Calculated properties

Crystal	Symmetry	Method	Result
C₄H₂₀Cl₄CoN₂O₄	P-1, triclinic	r2SCAN+U+rVV10 shifted to the HSE06 gap	long-wavelength refractive index 1.61; electronic part of the relative permittivity (εel) 2.60; refractive index at 589 nm 1.63; long-wavelength birefringence 0.047; birefringence value (Δn) at λ = 589 nm 0.048; Abbe no. 57
Cs₆AgCl₅	C2/m, monoclinic	r2SCAN+rVV10 shifted to the HSE06 gap	long-wavelength refractive index 1.72; electronic part of the relative permittivity (εel) 2.96; refractive index at 589 nm 1.81; long-wavelength birefringence 0.003; birefringence value (Δn) at λ = 589 nm 0.006; Abbe no. 8.1
LiAgPb₂Br₆	R3, rhombohedral	r2SCAN+rVV10 shifted to the HSE06 gap	long-wavelength refractive index 2.12; electronic part of the relative permittivity (εel) 4.49; refractive index at 589 nm 2.21; long-wavelength birefringence 0.043; birefringence value (Δn) at λ = 589 nm 0.052; Abbe no. 17
LiPdPaTe3	P21/m	r2SCAN+rVV10 shifted to the HSE06 gap	long-wavelength refractive index 3.93; electronic part of the relative permittivity (εel) 15.5; refractive index at 589 nm 3.88; long-wavelength birefringence 0.341; birefringence value (Δn) at λ = 589 nm 0.938; direct optical absorption onset E_onset at 1 μm⁻¹ 0.95 eV
Bi₄O₅I₂	P2₁, monoclinic	r2SCAN shifted to the HSE06 gap	long-wavelength refractive index 2.40; electronic part of the relative permittivity (εel) 5.77; refractive index at 589 nm 2.54; long-wavelength birefringence 0.058; birefringence value (Δn) at λ = 589 nm 0.071; Abbe no. 14
Tl₃Bi(PO₄)₂	P-3m1, trigonal	r2SCAN shifted to the HSE06 gap	long-wavelength refractive index 2.01; electronic part of the relative permittivity (εel) 4.02; refractive index at 589 nm 2.06; long-wavelength birefringence 0.014; birefringence value (Δn) at λ = 589 nm 0.018; Abbe no. 25
Mn₂PaNbO₈	P1, triclinic	r2SCAN+U shifted to the HSE06 gap	long-wavelength refractive index 2.37; electronic part of the relative permittivity (εel) 5.61; refractive index at 589 nm 2.47; long-wavelength birefringence 0.174; birefringence value (Δn) at λ = 589 nm 0.198; Abbe no. 18
NaNpSe2	R-3m	r2SCAN+rVV10 shifted to the HSE06 gap	long-wavelength refractive index 2.59; electronic part of the relative permittivity (εel) 6.73; refractive index at 589 nm 2.87; long-wavelength birefringence 0.570; birefringence value (Δn) at λ = 589 nm 1.046; direct optical absorption onset E_onset at 1 μm⁻¹ 1.56 eV
K₂EuNb₅O₁₅	Pbam, orthorhombic	r2SCAN shifted to the HSE06 gap	long-wavelength refractive index 2.12; electronic part of the relative permittivity (εel) 4.51; refractive index at 589 nm 2.19; long-wavelength birefringence 0.034; birefringence value (Δn) at λ = 589 nm 0.047; direct optical absorption onset E_onset at 1 μm⁻¹ 2.87 eV
Sr₂TiS₈O₂₈	P2₁/c, monoclinic	r2SCAN shifted to the HSE06 gap	long-wavelength refractive index 1.62; electronic part of the relative permittivity (εel) 2.63; refractive index at 589 nm 1.64; long-wavelength birefringence 0.024; birefringence value (Δn) at λ = 589 nm 0.029; Abbe no. 36
Ag₂ZnSiO₄	Pc, monoclinic	r2SCAN shifted to the HSE06 gap	long-wavelength refractive index 1.92; electronic part of the relative permittivity (εel) 3.68; refractive index at 589 nm 1.99; long-wavelength birefringence 0.005; birefringence value (Δn) at λ = 589 nm 0.011; direct optical absorption onset E_onset at 1 μm⁻¹ 2.61 eV
HgZn₂NpO₆	P-1, triclinic	r2SCAN shifted to the HSE06 gap	long-wavelength refractive index 2.05; electronic part of the relative permittivity (εel) 4.20; refractive index at 589 nm 2.11; long-wavelength birefringence 0.214; birefringence value (Δn) at λ = 589 nm 0.226; Abbe no. 25